DFT results

Task: estimate the r2SCAN result for ScTiS in P4/nmm.
Answer: volume of the conventional unit cell 108.8 Å³ and number of atoms in the cell 6

Task: estimate the rSCAN result for BaSrCrNbO6 in F-43m (remark: not the ground state).
Answer: conventional cell volume (Z = 4) 505.7 Å³

Task: estimate the HSE06 result for GaAlNSb in P-4m2.
Answer: unit-cell volume 146.8 Å³ and number of atoms in the cell 8

Task: estimate the r2SCAN result for RuGa2 in Fddd.
Answer: conventional cell volume (24 atoms) 336.0 Å³ and volume per atom 14.00 Å³

Q: What does r2SCAN+rVV10 give for KNa2Sb in Fm-3m?
A: The volume of the conventional unit cell (16 atoms) is 451.0 Å³.

Q: What does HSEsol give for B2 ZrRu?
A: The volume of the conventional unit cell (Z = 1) is 33.54 Å³.

Q: What does r2SCAN+rVV10 give for Sr3Rh2Sb4 in C2/m?
A: The volume of the conventional unit cell is 482.2 Å³ and the number of formula units Z is 2.

Task: estimate the HSE06 result for Ba6Mg6As5PH6 in P31m.
Answer: conventional cell volume 530.2 Å³ and number of formula units Z 1

Task: estimate the r2SCAN result for IrRh2 in I4/mmm.
Answer: conventional cell volume 83.32 Å³ and number of formula units Z 2

Task: estimate the r2SCAN result for MgNb2Ru3 in P4/mmm.
Answer: unit-cell volume 93.90 Å³ and number of formula units Z 1

Q: What does r2SCAN give for BaGa4O7 in P-31c?
A: The cell volume (Z = 2) is 306.5 Å³ and the volume per atom is 12.77 Å³.

Task: estimate the PET-OMAD-S (machine-learned potential) result for Hf2AlSi2 in C2/m.
Answer: volume of the unit cell (Z = 2) 164.1 Å³

Task: estimate the MS2 result for C15 NbCr2 in Fd-3m.
Answer: volume of the unit cell 328.2 Å³ and number of atoms in the cell 24

Task: estimate the PBEsol result for CsNaNb2O6 in P4/mmm.
Answer: unit cell volume 130.1 Å³ and number of formula units Z 1

Task: estimate the r2SCAN result for WPt5 in P4/mmm.
Answer: cell volume 91.90 Å³ and number of formula units Z 1

Q: What does WC give for Cs2CuRhF6 in Fm-3m?
A: The unit cell volume (Z = 4) is 597.4 Å³ and the volume per atom is 14.94 Å³.

Task: estimate the GFN1-xTB (tight binding) result for Ga3BAs4 in P-4m2.
Answer: conventional cell volume (8 atoms) 168.2 Å³

Q: What does PBEsol give for IrRh2Co4 in Imm2?
A: The unit cell volume (14 atoms) is 167.4 Å³.

Q: What does CHGNet 0.3.0 (machine-learned potential) give for Ag2InSbO5 in P4mm?
A: The unit-cell volume (Z = 1) is 135.5 Å³ and the volume per atom is 15.06 Å³.

Task: estimate the r2SCANh result for Lu2Hf5O13 in P1.
Answer: unit cell volume (20 atoms) 233.2 Å³ and volume per atom 11.66 Å³

Q: What does r2SCAN give for LaY3B24 in P4/mmm?
A: The conventional cell volume is 276.9 Å³ and the number of atoms in the cell is 28.

Q: What does rev-vdW-DF2 give for AlSiTe in R-3m?
A: The unit-cell volume (hexagonal axes) is 490.1 Å³ and the number of atoms in the cell is 18.

Task: estimate the PBEsol result for yttrium platinum borocarbide in I4/mmm.
Answer: volume of the conventional unit cell (Z = 2) 151.7 Å³ and volume per atom 12.64 Å³

Task: estimate the PBEsol result for TiAu2 in I4/mmm.
Answer: unit cell volume (6 atoms) 98.66 Å³